DFT results

TPSS run on Ge1 Mg2 O8 Si1 Zn2 (Cm, #8), at 12 GPa finished: hole mass (harmonic mean over directions) = 1.679 m_e
r2SCAN+D3(BJ)-ATM run on Ba4 Br1 Cl1 P2 (P2/m, #10) (remark: doubtful) finished: hole mass (harmonic mean over directions) = 1.625 m_e
r2SCAN meta-GGA run on Hf5 Se12 Sn1 (F222, #22) finished: hole mass (harmonic mean over directions) = 0.572 m_e, shear modulus (Hill average) = 24.53 GPa, Young's modulus (Hill average) = 61.97 GPa, highest zone-centre vibration of the computed cell = 241.9 cm⁻¹, Poisson's ratio (Hill average) = 0.263, longitudinal speed of sound in a polycrystal = 3.332 km/s
r2SCAN+D3(BJ)+SOC run on I4 Rb1 S1 Ta1 (C2, #5) finished: hole mass (harmonic mean over directions) = 1.224 m_e
TASK run on K2 Nb1 O6 Ta1 (Cm, #8), uniaxially strained by -1% along [001] (remark: doubtful) finished: hole mass (harmonic mean over directions) = 1.575 m_e
r2SCAN meta-GGA run on ε-bismuth oxide, (001) plane strained biaxially by -2.4% finished: hole mass (harmonic mean over directions) = 0.747 m_e, energy relative to the unstrained cell = 7.486 meV/atom, mean in-plane stress, positive in tension = -2.531 GPa
HSE06 hybrid DFT run on Al1 Na1 Se4 Si1 (I-4, #82) (remark: doubtful) finished: hole mass (harmonic mean over directions) = 0.793 m_e
r2SCAN meta-GGA run on Al1 Ga4 In1 O12 Sc2 (C2, #5), uniaxially strained by -2% along [100] (remark: doubtful) finished: hole mass (harmonic mean over directions) = 2.429 m_e
r2SCAN+D3(BJ) run on Sr3Ga3Ge2TaO14 (P321), +1% biaxial strain in the (0001) plane (remark: doubtful) finished: hole mass (harmonic mean over directions) = 3.170 m_e
TASK run on Be1 Te2 Zn1 (Pna21, #33) finished: hole mass (harmonic mean over directions) = 0.360 m_e
rSCAN run on Br4 Ca1 Cs1 Rb1 (I4mm, #107) finished: hole mass (harmonic mean over directions) = 2.306 m_e
r2SCAN meta-GGA run on S1 Se1 Sr3 Te1 (C2/m, #12) finished: hole mass (harmonic mean over directions) = 0.456 m_e, energy of mixing from Sr3SeTe2 and Sr3SeS2 in the P-3m1 structure = 39.93 meV/atom